Simulation summary

Hf2ZrZn (space group P4/mmm) / r²SCAN / energy above hull (E_hull) 55 meV/atom / atomisation energy per atom 5.08 eV atom⁻¹ / Fermi-level density of states 0.93 per eV per atom / band-structure Sommerfeld coefficient γ_band 8.80 mJ/(mol K²) / density 10.43 g/cm3 / E_form (SOC) -0.108 eV atom⁻¹
CsCe2Se6 (space group Immm) / r²SCAN+rVV10 / energy above hull (E_hull) 0.0 meV/atom / atomisation energy per atom 4.45 eV atom⁻¹ / Fermi-level density of states 0.57 per eV per atom / band-structure Sommerfeld coefficient γ_band 12.15 mJ/(mol K²) / density 5.33 g/cm3
Y2CoIr4Si3 (space group P-4m2) / r²SCAN / energy above hull (E_hull) 26 meV/atom / atomisation energy per atom 6.55 eV atom⁻¹ / Fermi-level density of states 0.47 per eV per atom / band-structure Sommerfeld coefficient γ_band 11.0 mJ/(mol K²) / density 10.95 g/cm3 / E_form (SOC) -0.995 eV atom⁻¹
NbVAl (space group Pnma) / r²SCAN / energy above hull (E_hull) 146 meV/atom / atomisation energy per atom 5.11 eV atom⁻¹ / Fermi-level density of states 0.82 per eV per atom / band-structure Sommerfeld coefficient γ_band 5.82 mJ/(mol K²) / density 5.93 g/cm3
Ca3Pd3TlPb2 (space group Amm2) / r²SCAN / energy above hull (E_hull) 4 meV/atom / atomisation energy per atom 3.58 eV atom⁻¹ / Fermi-level density of states 0.41 per eV per atom / band-structure Sommerfeld coefficient γ_band 8.73 mJ/(mol K²) / density 8.39 g/cm3 / E_form (SOC) -0.677 eV atom⁻¹
Ag2AuZn6 (space group C2/m) / r²SCAN / energy above hull (E_hull) 84 meV/atom / atomisation energy per atom 2.02 eV atom⁻¹ / Fermi-level density of states 0.29 per eV per atom / band-structure Sommerfeld coefficient γ_band 6.03 mJ/(mol K²) / density 9.11 g/cm3 / E_form (SOC) -0.028 eV atom⁻¹
Ca3Ir2Ge2 (space group Pbcm) / r²SCAN / energy above hull (E_hull) 0.0 meV/atom / atomisation energy per atom 4.80 eV atom⁻¹ / Fermi-level density of states 0.32 per eV per atom / band-structure Sommerfeld coefficient γ_band 5.32 mJ/(mol K²) / density 7.16 g/cm3 / E_form (SOC) -0.753 eV atom⁻¹
Ti2Nb10InSn3 (space group Pmmm) / r²SCAN / energy above hull (E_hull) 27 meV/atom / atomisation energy per atom 5.56 eV atom⁻¹ / Fermi-level density of states 1.31 per eV per atom / band-structure Sommerfeld coefficient γ_band 49.3 mJ/(mol K²) / density 8.37 g/cm3 / E_form (SOC) -0.198 eV atom⁻¹
Pd3SbAs (space group C2/m) / r²SCAN / energy above hull (E_hull) 62 meV/atom / atomisation energy per atom 3.90 eV atom⁻¹ / Fermi-level density of states 0.33 per eV per atom / band-structure Sommerfeld coefficient γ_band 3.90 mJ/(mol K²) / density 9.48 g/cm3 / E_form (SOC) -0.350 eV atom⁻¹
Ni4CuZn2 (space group Immm) / r²SCAN / energy above hull (E_hull) 115 meV/atom / atomisation energy per atom 3.67 eV atom⁻¹ / Fermi-level density of states 0.91 per eV per atom / band-structure Sommerfeld coefficient γ_band 14.98 mJ/(mol K²) / density 8.83 g/cm3
YTaCo4B4 (space group P4/mmm) / r²SCAN / energy above hull (E_hull) 40 meV/atom / atomisation energy per atom 6.05 eV atom⁻¹ / Fermi-level density of states 0.51 per eV per atom / band-structure Sommerfeld coefficient γ_band 11.9 mJ/(mol K²) / density 8.62 g/cm3 / E_form (SOC) -0.474 eV atom⁻¹
YHf2Ga9 (space group P4/mmm) / r²SCAN / energy above hull (E_hull) 43 meV/atom / atomisation energy per atom 3.96 eV atom⁻¹ / Fermi-level density of states 0.30 per eV per atom / band-structure Sommerfeld coefficient γ_band 8.5 mJ/(mol K²) / density 8.48 g/cm3 / E_form (SOC) -0.426 eV atom⁻¹
LaRhIr2B2 (space group Cmmm) / r²SCAN / energy above hull (E_hull) 44 meV/atom / atomisation energy per atom 6.72 eV atom⁻¹ / Fermi-level density of states 0.36 per eV per atom / band-structure Sommerfeld coefficient γ_band 5.16 mJ/(mol K²) / density 12.99 g/cm3 / E_form (SOC) -0.707 eV atom⁻¹
CaHfNi10 (space group Pmmm) / r²SCAN / energy above hull (E_hull) 33 meV/atom / atomisation energy per atom 4.75 eV atom⁻¹ / Fermi-level density of states 0.75 per eV per atom / band-structure Sommerfeld coefficient γ_band 21.1 mJ/(mol K²) / density 8.67 g/cm3 / E_form (SOC) -0.172 eV atom⁻¹
Y3ScSi2C (space group Immm) / r²SCAN / energy above hull (E_hull) 44 meV/atom / atomisation energy per atom 5.52 eV atom⁻¹ / Fermi-level density of states 0.07 per eV per atom / band-structure Sommerfeld coefficient γ_band 1.19 mJ/(mol K²) / density 4.08 g/cm3
Mg9GaSn2 (space group P4/mmm) / r²SCAN / energy above hull (E_hull) 49 meV/atom / atomisation energy per atom 2.19 eV atom⁻¹ / Fermi-level density of states 0.32 per eV per atom / band-structure Sommerfeld coefficient γ_band 8.9 mJ/(mol K²) / density 3.38 g/cm3 / E_form (SOC) -0.122 eV atom⁻¹